Calculated properties

According to rev-vdW-DF2, monoclinic Sn2SSe3 [Pc, #7] has a unit cell volume of 305.8 Å³ and a number of atoms in the cell of 12. According to r2SCAN, rhombohedral Rh4Pt2Al7 [R-3m, #166] has a volume of the unit cell (hexagonal axes) of 555.0 Å³ and a number of formula units Z of 3.